When tetragonal cesium palladium iodide (Cs2PdI6) (space group #139) is calculated with r2SCAN+rVV10, the crystallographic density Dx is 5.16 g/cm3, the decomposition energy (negative if stable) is 17 meV atom⁻¹ and the crystal binding energy relative to isolated atoms is 2.54 eV atom⁻¹.

When orthorhombic BaSrSiO4 (space group #36) is calculated with DFT-r2SCAN, the crystallographic density Dx is 4.85 g/cm3 and the crystal binding energy relative to isolated atoms is 6.02 eV atom⁻¹.

We ran DFT-r2SCAN on orthorhombic Nb3Ni4Ge2Sb2 (space group #25) and found that its crystallographic density Dx is 7.76 g/cm3, its crystal binding energy relative to isolated atoms is 4.97 eV atom⁻¹ and its D(EF) is 0.46 per eV per atom.

We ran DFT (LDA) on tetragonal intermetallic V6CoGa4 (space group #123) and found that its crystallographic density Dx is 7.29 g/cm3 and its D(EF) is 0.77 per eV per atom.